| crystal | space group | functional | result |
|---|---|---|---|
| BaAu2(CN)4 | I4/mmm | r²SCAN | unit cell volume 435.8 Å³; number of atoms in the cell 22 |
| Ba3InGaSn2 | Imm2 | r²SCAN | conventional cell volume (Z = 2) 514.3 Å³; volume per atom 36.73 Å³ |
| orthorhombic In4HgTe3 | Cmmm, No. 65 | GGA-PBEsol | volume of the conventional unit cell 461.4 Å³; number of atoms in the cell 16 |
| hexagonal Te2Se | P6_3mc, No. 186 | rVV10 | unit cell volume 189.4 Å³; number of formula units Z 2 |
| Zn2InAl3O8 | Cm | GGA-PBEsol | cell volume V 311.5 Å³; number of atoms in the cell 28; volume per atom 11.12 Å³ |
| rhombohedral TeO3 (tellurium trioxide) | R-3c, No. 167 | LAK | unit cell volume (hexagonal axes) 279.4 Å³; number of formula units Z 6 |
| hexagonal NbReS2Se2 | P-6m2, No. 187 | PBE+D3(BJ) | cell volume (6 atoms) 114.9 Å³; volume per atom 19.15 Å³ |
| tetragonal ordered In0.2Al0.8P0.2Sb0.8 | I-4, No. 82 | HSE | unit-cell volume (20 atoms) 563.7 Å³ |
| orthorhombic Zn6In5GaAs6Te6 | Pmm2, No. 25 | r2SCAN+rVV10 | unit cell volume 662.4 Å³; number of atoms in the cell 24 |
| TiWO5 | P4/n | r2SCAN+U | volume of the unit cell 188.2 Å³; number of atoms in the cell 14 |
| trigonal CaZn2Sb2 | P-3m1, No. 164 | GGA-PBE | unit cell volume (5 atoms) 132.2 Å³ |
| monoclinic In4As3P | Cm, No. 8 | r²SCAN | volume of the conventional unit cell 444.6 Å³; number of formula units Z 2 |